DFT results

Formula  Symmetry  Functional  Cohesive energy per atom [eV/atom]
SrMgS2  P4/mmm  AFQMC  4.214